MACE-MPA-0 (machine-learned potential) predicts that YZr4Ru5 (space group P4/mmm, no. 123) has a unit cell volume of 180.9 Å³, a number of formula units Z of 1 and a volume per atom of 18.09 Å³.
DFT-HSE06 predicts that LiBeP (space group F-43m) has a unit-cell volume of 152.8 Å³, a number of atoms in the cell of 12 and a volume per atom of 12.73 Å³.
DFT-PBEsol gives Zr3Mn2Pd (space group P4/mmm, no. 123) a cell volume V of 98.03 Å³ and a number of formula units Z of 1.
SevenNet-l3i5 (machine-learned potential) predicts that Mg2AgGaSe4 (space group I-42m, no. 121) has a unit cell volume (16 atoms) of 423.5 Å³ and a volume per atom of 26.47 Å³.